gamma-NOTa by DFT (r2SCAN) -> ρ 8.68 g/cm^3, energy above the lowest-energy combination of other phases 42 meV/atom, cohesive energy 7.33 eV/atom
As3Cd3La (Ama2, no. 40) by r2SCAN+rVV10 -> ρ 6.42 g/cm^3, energy above the lowest-energy combination of other phases -18 meV/atom, cohesive energy 3.15 eV/atom
amorphous Al56Lu33Si11 oxide by r2SCAN+rVV10 (remark: a learned potential made the glass) -> mass density 5.29 g/cm^3
BN27Ti27 (R3m, no. 160), no spin by DFT (r2SCAN) -> ρ 5.32 g/cm^3, cohesive energy 6.57 eV/atom, total DOS at the Fermi energy 0.411 per eV per atom
GaMoY (P4/nmm, no. 129) by DFT (r2SCAN) -> ρ 6.966 g/cm^3, mean nearest-neighbour (NN) spacing 2.772 Å, lattice constant a 3.903 Å, unit cell dimension c 7.967 Å, average nearest-neighbor distance at the 9-coordinate Ga site 2.862 Å
Ca3GaLaSb4 (Pmmm, no. 47) by DFT (r2SCAN) -> ρ 4.81 g/cm^3, energy above the lowest-energy combination of other phases 275 meV/atom, cohesive energy 3.42 eV/atom, total DOS at the Fermi energy 0.31 per eV per atom
amorphous Hf–Al–O–N (34.7 at.% Hf, 3.9 at.% Al, 33.8 at.% O and 27.6 at.% N) by r2SCAN+rVV10 (remark: a learned potential made the glass) -> mass density 9.44 g/cm^3
Ge2V (I4/mmm, no. 139) by DFT (r2SCAN) -> ρ 7.50 g/cm^3, energy above the lowest-energy combination of other phases 144 meV/atom, cohesive energy 4.22 eV/atom, total DOS at the Fermi energy 0.40 per eV per atom
ZrTi3Pt4In2Sb2 (C2) by hybrid DFT (HSE06) -> ρ 10.27 g/cm^3, mean nearest-neighbour (NN) spacing 2.670 Å, lattice constant a 8.783 Å, lattice constant b 12.47 Å, unit cell dimension c 6.209 Å, interaxial angle β in the conventional cell 135.0 degrees
MnVF4 (Cmmm) by r2SCAN+U -> ρ 3.91 g/cm^3, energy above the lowest-energy combination of other phases 3 meV/atom
Ac2AuPd5 (P4/mmm, no. 123) by DFT (r2SCAN) -> ρ 12.18 g/cm^3, energy above the lowest-energy combination of other phases 73 meV/atom, cohesive energy 4.60 eV/atom, total DOS at the Fermi energy 0.14 per eV per atom
Br3KSr (R-3, no. 148) by r2SCAN+rVV10 -> ρ 3.19 g/cm^3, energy above the lowest-energy combination of other phases 47 meV/atom, cohesive energy 3.68 eV/atom
F3OTlZn (Pmn21, no. 31) by r2SCAN+rVV10 -> ρ 7.21 g/cm^3, energy above the lowest-energy combination of other phases 94 meV/atom, cohesive energy 3.54 eV/atom
Cr2MgS4 (Fd-3m, no. 227) by DFT (r2SCAN) -> ρ 3.23 g/cm^3, energy above the lowest-energy combination of other phases -23 meV/atom, cohesive energy 4.18 eV/atom
Ge3Pb (I-42d, no. 122) by DFT (r2SCAN) -> ρ 6.543 g/cm^3, mean nearest-neighbour (NN) spacing 2.541 Å, lattice constant a 6.021 Å, unit cell dimension c 11.91 Å, average nearest-neighbor distance at the 4-coordinate Pb site 2.726 Å
SrSc34O5N30 (I4/m) by DFT (r2SCAN) -> ρ 4.38 g/cm^3, energy above the lowest-energy combination of other phases 31 meV/atom, cohesive energy 6.57 eV/atom, total DOS at the Fermi energy 0.11 per eV per atom
Ni4Si6Sr (I-42m, no. 121) by DFT (r2SCAN) -> ρ 5.11 g/cm^3
FeN (P42/mmc) by DFT (r2SCAN) -> ρ 5.37 g/cm^3, cohesive energy 4.75 eV/atom
B2LaRh3 (P6/mmm, no. 191) by DFT (r2SCAN) -> ρ 9.52 g/cm^3, energy above the lowest-energy combination of other phases 20 meV/atom, cohesive energy 6.16 eV/atom, total DOS at the Fermi energy 0.49 per eV per atom
Ba6MgSi2 (Immm, no. 71) by DFT (r2SCAN) -> ρ 3.73 g/cm^3
Ga4Zr (P4/mmm, no. 123) by DFT (r2SCAN) -> ρ 6.97 g/cm^3, energy above the lowest-energy combination of other phases 34 meV/atom, cohesive energy 3.79 eV/atom, total DOS at the Fermi energy 0.33 per eV per atom
AlTi2Zn (P4/mmm, no. 123) by DFT-PBEsol -> ρ 5.11 g/cm^3, energy above the lowest-energy combination of other phases -2 meV/atom, total DOS at the Fermi energy 0.92 per eV per atom
In2N4SnZn (I-4, no. 82) by DFT (r2SCAN) -> ρ 6.718 g/cm^3, mean nearest-neighbour (NN) spacing 2.086 Å, lattice constant a 4.886 Å, unit cell dimension c 9.728 Å, average nearest-neighbor distance at the 4-coordinate In site 2.161 Å
AsAu (Cmcm, no. 63) by DFT (r2SCAN) -> ρ 10.45 g/cm^3, mean nearest-neighbour (NN) spacing 2.603 Å, lattice constant a 4.793 Å, lattice constant b 7.700 Å, unit cell dimension c 4.683 Å, average nearest-neighbor distance at the 5-coordinate As site 2.647 Å
AlCo2Cu4 (P1, no. 1) by DFT (r2SCAN) -> ρ 8.132 g/cm^3, mean nearest-neighbour (NN) spacing 2.483 Å, lattice constant a 4.333 Å, lattice constant b 4.427 Å, unit cell dimension c 4.455 Å, average nearest-neighbor distance at the 12-coordinate Al site 2.553 Å
CoTe (P4/nmm, no. 129) by r2SCAN+rVV10 -> ρ 7.04 g/cm^3, energy above the lowest-energy combination of other phases 149 meV/atom, cohesive energy 3.74 eV/atom, total DOS at the Fermi energy 0.68 per eV per atom [observed: CoTe (B8, P63/mmc): density 8.77 g/cm³]
schafarzikite-type NiO4Sb2 by r2SCAN+U -> ρ 5.75 g/cm^3, energy above the lowest-energy combination of other phases -28 meV/atom
Cl3NaZn (R-3, no. 148) by hybrid DFT (HSE06) -> ρ 2.867 g/cm^3, mean nearest-neighbour (NN) spacing 2.504 Å, lattice constant a 6.475 Å, unit cell dimension c 18.64 Å, average nearest-neighbor distance at the 6-coordinate Zn site 2.485 Å
As3Cd2Ge2P (C2, no. 5) by DFT (r2SCAN) -> ρ 5.29 g/cm^3, energy above the lowest-energy combination of other phases 2 meV/atom
CaMn4O6 (P21, no. 4) by r2SCAN+U -> ρ 4.81 g/cm^3
Cl3Na (R-3m, no. 166), +1% uniaxial strain along [1-100] by DFT-PBEsol -> ρ 1.834 g/cm^3, mean nearest-neighbour (NN) spacing 2.411 Å, d_min(Cl–first shell) 2.274 Å, maximum distance from Cl to its first-shell neighbors 2.274 Å, average Poisson strain -0.350 %
FI (Cmcm, no. 63) by HSE06+D3 -> ρ 3.760 g/cm^3, mean nearest-neighbour (NN) spacing 2.129 Å, lattice constant a 7.658 Å, lattice constant b 4.446 Å, unit cell dimension c 7.570 Å, average nearest-neighbor distance at the 2-coordinate F site 2.129 Å